Computed values

At the r2SCAN+rVV10 level, NaBa7Bi3Te3 in R3 shows a ρ_calc of 5.75 g cm⁻³, a formation energy ΔE_cp relative to the most competing phases of 51 meV/atom and a cohesive energy (E_coh) of 3.78 eV atom⁻¹.
According to GGA-PBEsol, cubic antiperovskite Ca3GeO in Pm-3m has a frequency of the lowest Γ-point optical mode (negative values denote imaginary frequencies) of 112.0 cm-1.
At the r²SCAN level, Cs3KTc2O8 in C2/m shows a modulus of the technetium nuclear quadrupole coupling e²Qq/h of 41.8 MHz and a highest Tc NQR frequency of 6.96 MHz.
At the HSE level, IrSb3S6 in P2_1/m shows a calculated band-gap energy of 1.3 eV.
According to r²SCAN, PbCrSeO6 in C2 has a m_e* (14° from c*) of 3.8 mₑ, an electron effective mass at 14° from the a axis of 12 mₑ and a m_e*[010] of 20 mₑ.
According to PBEsol+DMFT, PdPt2Si4 in R-3m (under biaxial strain of -1.6% in the (0001) plane) has a largest local d moment surviving at long times in the paramagnet of 0.000 Bohr magnetons, a largest instantaneous d-shell magnetic moment of 0.771 Bohr magnetons and a mass enhancement factor of 1.005.
At the r2SCAN + spin-orbit coupling level, YbMgNiH4 in P2_13 (remark: The undoped crystal's own electrons and holes change the coefficient by 10 μV/K or more up to 10²⁰ per cm³ at 300 K, up to 10²¹ at 600 K and up to 10²¹ at 900 K, and the second set's often at heavier doping and lower temperature too. Those values, of which some even have their sign reversed, hang on the gap, and on giving electrons and holes the same relaxation time. r2SCAN usually makes a gap too narrow. HSE06 gives these bands a gap of 1.86 eV; The holes are so heavy that they may hop rather than move in bands, which the calculation assumes) shows a relaxation-time-normalized electrical conductivity of the undoped crystal at room temperature of 0.026 ×10¹⁸ per Ω m s, a relaxation-time-normalized electrical conductivity of the undoped crystal at 600 K of 2.1 ×10¹⁸ per Ω m s and a relaxation-time-normalized electrical conductivity of the undoped crystal at 900 K of 8.4 ×10¹⁸ per Ω m s.
At the r2SCAN+SOC level, La6Al2O in Fm-3m (+0.75% uniaxial strain along [110]) shows a near-Fermi-level density of states (DOS, window half-width ≈ 0.2 eV) of 0.909 states/eV per atom, an energy difference ΔE with respect to the unstrained lattice of 0.319 meV/atom and a uniaxial tensile stress (negative in compression) of 0.476 GPa.
According to WC, LuSiO in R-3m ([11-20]–[1-100] shear strain: +2.25%) has an energy difference ΔE with respect to the unstrained lattice of 1.658 meV/atom and a shear stress τ of 1.471 GPa.
According to HSE, a substitutional F impurity at the O site next to a N-on-O antisite (FO–NO) in sinoite (Si2N2O) (remark: F_O–N_O(-2) has rearranged away from the named sites; shallow levels aren't counted) has a lowest stable q of -2 e.
At the r2SCAN+rVV10 with HSE06 band edges level, monolayer ZrSe3 stacked on monolayer MoSe2 shows a conduction band offset ΔE_c (positive if lower in MoSe2) of -0.770 eV.
At the HSE level, a neutral S vacancy (VS) (site 2 of 4) in ordered ZnS0.5Se0.5 in Pm (32 atoms per supercell, pure elements as reference) shows an energy of formation of 3.9 eV.
At the r2SCAN+rVV10 with HSE06 band edges level, Pnma Ca2Sn(100) on R-3m SrZrN2(10-14) shows a valence band offset ΔE_v (positive if lower in SrZrN2) of 1.79 eV and a conduction band offset ΔE_c (positive if lower in SrZrN2) of 1.02 eV.
At the r2SCAN+rVV10 shifted to the HSE06 gap level, Ca3MgSe4 in P4/mmm shows a threshold energy for direct absorption of 1 per micrometer of 3.50 eV, a calculated onset energy in excess of the band gap E_g of 0.55 eV, a threshold energy for direct absorption of 10 per micrometer of 4.13 eV, a direct absorption coefficient at 589 nm of 0.00 per μm and an ideal solar cell efficiency for a 0.5 μm thick absorber with direct absorption only of 1.2 %.
According to r²SCAN, SmCoIn5 in P4/mmm has a volume of 22 A^3/atom.
At the SCAN level, GaBAs2 in P3m1 (+2.4% (0001) biaxial strain, out-of-plane dimension fixed) shows an energy difference ΔE with respect to the unstrained lattice of 14.21 meV/atom and an average in-plane normal stress (+ tensile, − compressive) of 4.921 GPa.